Simulation summary

Compound; Space group; Theory; Remark; Magnetization M [Bohr magnetons per atom]
CrVO4-type GaPO4; -; HSE06; -; 0.00
ScAg4; I4/m; r²SCAN; -; 0.00
Al1 Ca1 Rh1 Si2; P4/nmm; r²SCAN; -; 0.00
InI3; P21/c; r2SCAN+rVV10; -; 0.00
B6 Pu1; Pm-3m; GGA-PBE; -; 0.00
Fe3 Pd1; P4/mbm; r²SCAN; -; 2.28
BaRhB; P4/nmm; r2SCAN+rVV10; -; 0.00
As1 Ca1 Cl1 Sr1; R-3m; r2SCAN+rVV10; -; 0.00
Cu3 Ir1 Ni2; P3m1; r²SCAN; -; 0.26
O9 Re2 Sr3; R-3m; GGA-PBE; -; 0.00
CsRbS; P4/nmm; GGA-PBEsol; -; 0.00
ordered Hf0.25Zr0.75IrSb; P-43m; r²SCAN; -; 0.00
Ga1 La1 O6 Y2; Cmc21; r2SCANh; -; 0.00
GdFeBr; P-3m1; r2SCAN+rVV10; the magnetic order is undecided; 1.97
Hf1 N1; P63/mmc; GGA-PBEsol; -; 0.00
Ba1 Ga7; P4/mmm; r²SCAN; -; 0.00